[DFT (r2SCAN)] orthorhombic Sc₆ZnAl₅ (Cmmm) (remark: metallic, and in good metals electrons carry most of the heat): K/μ = 1.76, P-wave velocity VP = 6.51 km/s, transverse speed of sound = 3.70 km/s, vm = 4.11 km/s, Debye temperature θD = 458 K, glass limit of κ_lat = 1.1 W m⁻¹ K⁻¹